compound, space group, case, theory, remark, result, experimental value
KGeO5P, #33, "F_O, Wyck. 4a, frac. coords. 0.23 0.55 0.69", r2SCAN with HSE06 band edges, -, "ZPL position for hole capture by a center of charge -1 3.95 eV; Franck–Condon shift for hole capture at charge -1 1.95 eV; average phonon energy ⟨ħω⟩ for hole trapping at a defect of charge -1 59 meV; classical energy barrier for hole capture by multiphonon emission at charge -1 0.51 eV; vertical emission energy for radiative hole capture by the -1 state 2.00 eV; PL FWHM (300 K, hole capture, initial charge -1) 0.89 eV", -
BaSr2In intermetallic, #71, -, DFT (r2SCAN), -, interband imaginary permittivity ε″ at 0.5 eV 47; interband imaginary permittivity ε″ at 0.75 eV 30; interband imaginary permittivity ε″ at 1 eV 22; interband imaginary permittivity ε″ at 1.25 eV 16; interband imaginary permittivity ε″ at 1.5 eV 11; interband imaginary permittivity ε″ at 2 eV 7.4, -
Co2B (cobalt boride), #70, -, DFT-PBEsol, -, spin-resolved e-ph coupling parameter λ (minority spin) 0.47; minority-spin transport electron-phonon coupling constant 0.47, -
Sr2ZnGa intermetallic, #11, -, DFT (r2SCAN), -, "free-carrier plasma frequency 2.92 eV; r.m.s. Fermi speed 4.24 ×10⁵ m/s; bulk resistivity × electron mean free path 25.9 ×10⁻¹⁶ Ω m²; plasma frequency along the direction where it is lowest 2.15 eV; ωp,max 3.46 eV; resistivity × MFP along the best axis 18.1 ×10⁻¹⁶ Ω m²", -
CuAlSeS, Cc, -, DFT (r2SCAN), -, VB1–VB2 splitting 0.13 eV, -
Pmc21 InGaN2(100) [wurtzite (11-20)] on I-42d MgGeP2(100), -, -, r2SCAN+rVV10, -, ideal work of separation 1.85 J/m^2; shortest distance across the interface 1.72 angstrom; interface dipole Δ -1.14 eV, -
MgTeSe4, #13, -, PET-OMat-S (machine-learned potential), -, volume 27.8 Å³/atom, -
GexTi1−xO2 (x = 0.5), #136, random solid solution, hybrid DFT (HSE06), -, computed fundamental gap including spin–orbit effects 3.33 eV, -
ordered Mg0.5Zn0.5Te, #33, -, r2SCAN+rVV10, -, magnitude of the Zn quadrupole coupling constant 0.294 MHz; highest Zn NQR frequency 0.083 MHz, -
SrLiAs, P-6m2, -, PET-OMat-S (machine-learned potential), -, G_VRH 24.70 GPa; Hill-averaged Young's modulus 60.39 GPa; elastic stiffness constant C11 83.09 GPa; elastic stiffness constant C12 21.09 GPa; elastic stiffness constant C13 10.10 GPa; elastic stiffness constant C33 78.69 GPa, -
RuCo5 intermetallic, #164, "Ir_Co (site 4 of 5), 10% Ir substitution", r2SCAN+rVV10, -, density of states N(E) averaged over approximately EF ± 0.4 eV 0.897 states/eV per atom; spin polarization P close to the Fermi level -43.01 %; cell spin magnetic moment 16.52 Bohr magnetons; maximum spin magnetic moment on a single atom 1.984 Bohr magnetons, -
TaN (11-20) (P-6m2)/ScAl3C3 (0001) interface, -, -, r2SCAN+rVV10, this method failed a lab check: work of separation, ideal work of separation 2.96 J/m^2, -
RhPd2Pt5 intermetallic, #69, -, DFT (r2SCAN), -, principal EFG component Vzz at the Rh site -1.20 ×10²¹ V/m²; principal EFG component Vzz at the Pd site 1.09 ×10²¹ V/m²; magnitude of the Pd quadrupole coupling constant 17.3 MHz; highest Pd NQR frequency 5.00 MHz, -
InSiP, R3m, -, hybrid DFT (HSE06), -, computed E_gap 1.51 eV, -
Sc2ZrFe intermetallic, #44, -, DFT (r2SCAN), -, Sc 3d orbital occupancy per atom 1.8; centre of gravity of the occupied Sc 3d states with respect to the Fermi energy -1.26 eV; Zr 4d orbital occupancy per atom 3.4; centre of gravity of the occupied Zr 4d states with respect to the Fermi energy -1.50 eV; Fe 3d orbital occupancy per atom 7.0; centre of gravity of the occupied Fe 3d states with respect to the Fermi energy -1.61 eV, -
Ti2MnNiPd2Al2, P-4m2, -, DFT (r2SCAN), -, mean interband ε″ (800–2500 nm) 23, -
ordered Si0.3Ge0.7, #119, +1.6% [100] uniaxial strain, GFN1-xTB (tight binding), -, volume 23.7 Å³/atom, -
Hf2RhPt5 intermetallic, #55, -, DFT (r2SCAN), -, minimum Hf–Rh interatomic distance 2.78 angstrom; minimum Hf–Pt interatomic distance 2.79 angstrom; closest Pt–Pt contact distance 2.81 angstrom, -
NiUPN, #129, -, DFT (r2SCAN), -, volume 14.1 Å³/atom, -
YAs on InAs(001), -, -, DFT (r2SCAN), -, interface energy per unit area 0.926 J/m^2, -
MgVO2, R-3m, -, "r2SCAN+U, with HSE06's ε∞", -, static εr 9.2, -
BaPdV2O8 (barium palladium vanadium oxide), #147, -, DFT (r2SCAN), -, frequency of the strongest IR mode 716 cm⁻¹; maximum IR mode intensity 10274 km/mol; total IR intensity 13745 km/mol; highest infrared-active longitudinal optical mode frequency 954 cm⁻¹, -
Bi4V2O11 (bismuth vanadium oxide), #8, -, DFT (r2SCAN), -, electronic contribution to the dielectric constant 5.53; ionic part of the relative permittivity 29.2; refractive index n 2.35; optical birefringence 0.068; reflectance R (hν < Eg) 0.163; high-frequency polarizability α∞ 34.8 Å³ per formula unit, "Bi2VO5.5 (alloy): refractive index 2.42 (visible range, exact wavelength not stated; sol-gel film annealed at 650 C, spectroscopic ellipsometry)"
AgCd2InS4 (silver cadmium indium sulfide), #121, with the lattice vectors of AgZn2InS4, DFT (r2SCAN), -, computed minimum direct band gap 1.386 eV, -